Computed values

DFT (r2SCAN) run on La2Ni3RuAs4 (space group P-4m2) finished: band center ε_4d − EF of occupied Ru states = -2.40 eV, n(As 4s) per atom summed over filled states = 1.5, band center ε_4s − EF of occupied As states = -11.77 eV, n(As 4p) per atom summed over filled states = 3.6, band center ε_4p − EF of occupied As states = -4.21 eV
r²SCAN+rVV10 run on Y6BiAs2Te3 (space group C2/m) finished: band center ε_4s − EF of occupied As states = -11.45 eV, n(As 4p) per atom summed over filled states = 3.9, band center ε_4p − EF of occupied As states = -3.40 eV, n(Te 5s) per atom summed over filled states = 1.6, band center ε_5s − EF of occupied Te states = -12.51 eV, n(Te 5p) per atom summed over filled states = 4.6
r²SCAN+rVV10 run on Cr2 Li3 Te6 U1 (space group C2/m, #12) finished: band center ε_5s − EF of occupied Te states = -11.44 eV, n(Te 5p) per atom summed over filled states = 4.7, band center ε_5p − EF of occupied Te states = -3.06 eV
r²SCAN+rVV10 run on Cu2AlTe3 (space group Cc) finished: band center ε_5p − EF of occupied Te states = -3.01 eV
DFT (r2SCAN) run on B2 C1 Co2 Y2 (space group C2/m, #12) finished: band center ε_2p − EF of occupied C states = -4.21 eV
DFT (r2SCAN) run on LaIrGeP (space group P4/nmm) finished: band center ε_4s − EF of occupied Ge states = -10.04 eV, n(Ge 4p) per atom summed over filled states = 2.7, n(P 3p) per atom summed over filled states = 3.7, band center ε_3p − EF of occupied P states = -2.57 eV
DFT (r2SCAN) run on Ce1 Mn2 Na3 Se6 (space group C2/m, #12) finished: band center ε_4p − EF of occupied Se states = -2.45 eV
r²SCAN+rVV10 run on Ga1 Hg1 Sb1 Te1 (space group R3m, #160) finished: band center ε_5s − EF of occupied Sb states = -9.66 eV, n(Sb 5p) per atom summed over filled states = 3.5, band center ε_5p − EF of occupied Sb states = -2.88 eV, n(Te 5s) per atom summed over filled states = 1.8, band center ε_5s − EF of occupied Te states = -11.49 eV, n(Te 5p) per atom summed over filled states = 4.7